## PrNiO3 [R-3c]
r²SCAN+U results
optical absorption per unit volume of a small spherical particle in water between 400 and 700 nm: 16 μm²/μm³
optical absorption per unit volume of a small spherical particle in water between 700 and 1350 nm: 16 μm²/μm³

## LaNiPtAl₅ [Imm2, No. 44]
r²SCAN results
average atomic basin volume of lanthanum from Bader analysis: 22.6 Å^3
average atomic basin volume of nickel from Bader analysis: 28.8 Å^3
average atomic basin volume of platinum from Bader analysis: 36.9 Å^3
average atomic basin volume of aluminum from Bader analysis: 10.9 Å^3

## CuAu₄ZnAl₂ [R-3m, No. 166]
r²SCAN results
absorptive part of the interband relative permittivity at 0.5 eV: 13
absorptive part of the interband relative permittivity at 0.75 eV: 20
absorptive part of the interband relative permittivity at 1 eV: 11
absorptive part of the interband relative permittivity at 1.25 eV: 8.8
absorptive part of the interband relative permittivity at 1.5 eV: 11
absorptive part of the interband relative permittivity at 2 eV: 19

## SrYbCd2Bi4 [I4mm]
r²SCAN+rVV10 results
average atomic basin volume of strontium from Bader analysis: 20.6 Å^3
average atomic basin volume of ytterbium from Bader analysis: 18.6 Å^3
average atomic basin volume of cadmium from Bader analysis: 23.6 Å^3
average atomic basin volume of bismuth from Bader analysis: 37.1 Å^3

## Mo2N [P63/mmc]
r²SCAN results
ΔEf: -0.3 eV per atom
measured: Mo2N (phase not stated): formation enthalpy = -19.5 kcal/mol (298 K)

## BaSrBiF₂ [I4mm, No. 107]
r²SCAN+rVV10 results
volume: 25 Å³/atom

## Sc₆Zn₃Ga [P2₁/m, No. 11]
r²SCAN results
plasma frequency ωp: 1.59 eV
√⟨v_F²⟩: 1.53 ×10⁵ m/s
product of electrical resistivity ρ and carrier mean free path λ: 32.9 ×10⁻¹⁶ Ω m²
minimum plasma frequency: 1.50 eV
max. plasma freq.: 1.70 eV
figure of merit ρλ along the optimal transport axis: 29.7 ×10⁻¹⁶ Ω m²

## CuInS₂(101)/CuAlSe₂(101), lattice match 3
r²SCAN+rVV10 results
interface separation work (W_sep): 0.67 J/m^2
shortest interatomic distance across the interface: 2.21 Å
interfacial dipole: 0.46 eV